Simulation summary

| compound | space group | theory | result | observed |
|---|---|---|---|---|
| InRuAs | P$\bar{6}$2m | PBEsol+DMFT | γ 5.613 mJ/(mol K²) | - |
| Ir$_{2}$Zn$_{5}$ | C2/c | DFT-r2SCAN | energy above the hull (EAH) 54 meV atom⁻¹; cohesion energy 3.33 eV/atom; total DOS at the Fermi energy 0.20 per eV per atom; band value of the electronic specific heat coefficient 3.29 mJ/(mol K²); density ρ 12.06 g/cm3; ΔE$_{f}$ with SOC -0.228 eV/atom | - |
| ordered In$_{0.6}$Ga$_{0.4}$ | P4/mbm | DFT-r2SCAN | cohesion energy 2.51 eV/atom; total DOS at the Fermi energy 0.42 per eV per atom; band value of the electronic specific heat coefficient 0.99 mJ/(mol K²); density ρ 6.88 g/cm3 | - |
| Zn$_{2}$CoSn | P6$_{3}$/mmc | PBEsol+DMFT | γ 4.016 mJ/(mol K²) | - |
| CdSnAsSb | I2$_{1}$2$_{1}$2$_{1}$ | DFT-PBEsol | lowest zone-centre optic mode frequency (negative when imaginary) 33.76 1/cm; direction-averaged CLTE at 300 K 4.217 ppm/K; thermodynamic Grüneisen parameter γ$_{th}$ at 300 K 0.472; heat capacity at constant pressure (300 K) 96.36 J/(mol K); S(298.15 K) 172.48 J/(mol K) | - |
| Ca$_{2}$RuAuO$_{6}$ | R3 | PBEsol+DMFT | γ 47.71 mJ/(mol K²) | - |
| Zr$_{3}$Rh$_{2}$Ir | Cmmm | DFT-r2SCAN | energy above the hull (EAH) 95 meV atom⁻¹; cohesion energy 6.67 eV/atom; total DOS at the Fermi energy 0.89 per eV per atom; band value of the electronic specific heat coefficient 12.60 mJ/(mol K²); density ρ 10.49 g/cm3; ΔE$_{f}$ with SOC -0.822 eV/atom | - |
| zinc-blende BeSe | F-43m | DFT (LDA) | direction-averaged CLTE at 300 K 6.561 ppm/K; thermodynamic Grüneisen parameter γ$_{th}$ at 300 K 0.842; heat capacity at constant pressure (300 K) 39.18 J/(mol K); S(298.15 K) 42.44 J/(mol K) | - |
| CuSc6S4 | Cmcm | DFT-r2SCAN | energy above the hull (EAH) 0.0 meV atom⁻¹; cohesion energy 5.23 eV/atom; total DOS at the Fermi energy 0.52 per eV per atom; band value of the electronic specific heat coefficient 13.4 mJ/(mol K²); density ρ 3.75 g/cm3 | - |
| K$_{3}$ZnF$_{6}$ | P$\bar{1}$ | DFT-r2SCAN | energy above the hull (EAH) 11 meV atom⁻¹; cohesion energy 3.55 eV/atom; total DOS at the Fermi energy 0.37 per eV per atom; band value of the electronic specific heat coefficient 8.6 mJ/(mol K²); density ρ 3.04 g/cm3 | - |
| Aurivillius-phase SrBi2Ta2O9 | Cmc21 | DFT-r2SCAN | constant-volume heat capacity at 50 K 64 J/(mol K); constant-volume heat capacity at 100 K 140 J/(mol K); constant-volume heat capacity at 200 K 235 J/(mol K); constant-volume heat capacity at 298 K 280 J/(mol K); constant-volume heat capacity at 600 K 328 J/(mol K); constant-volume heat capacity at 1000 K 342 J/(mol K) | heat capacity = 286.6 J/(mol K) (298.15 K) |
| spinel ZnSc$_{2}$Se$_{4}$ | - | r2SCAN, harmonic | r2SCAN first phonon gap ω$_{top}$/ω$_{bottom}$ (no gap = 1) 1.05; zero-point energy (ZPE) calculated with r2SCAN 29.6 meV atom⁻¹; r2SCAN vibrational entropy at 298 K 242.9 J/(mol K) | - |
| BaCa$_{2}$MgIn$_{4}$ | R$\bar{3}$m | DFT-r2SCAN | energy above the hull (EAH) 103 meV atom⁻¹; cohesion energy 2.64 eV/atom; total DOS at the Fermi energy 0.33 per eV per atom; band value of the electronic specific heat coefficient 6.32 mJ/(mol K²); density ρ 4.63 g/cm3 | - |
| AlHf$_{3}$N$_{2}$ | P6$_{3}$/mmc | r2SCAN, harmonic | r2SCAN first phonon gap ω$_{top}$/ω$_{bottom}$ (no gap = 1) 1.42; zero-point energy (ZPE) calculated with r2SCAN 52.5 meV atom⁻¹; r2SCAN vibrational entropy at 298 K 148.2 J/(mol K) | - |
| CaHfAu$_{2}$ | P4/mmm | DFT-r2SCAN | energy above the hull (EAH) 89 meV atom⁻¹; cohesion energy 4.45 eV/atom; total DOS at the Fermi energy 0.58 per eV per atom; band value of the electronic specific heat coefficient 5.48 mJ/(mol K²); density ρ 11.77 g/cm3; ΔE$_{f}$ with SOC -0.661 eV/atom | - |
| SrRhBi$_{2}$ | P4/nmm | r2SCAN+rVV10 | energy above the hull (EAH) 33 meV atom⁻¹; cohesion energy 3.80 eV/atom; total DOS at the Fermi energy 0.46 per eV per atom; band value of the electronic specific heat coefficient 4.32 mJ/(mol K²); density ρ 9.15 g/cm3; ΔE$_{f}$ with SOC -0.558 eV/atom | - |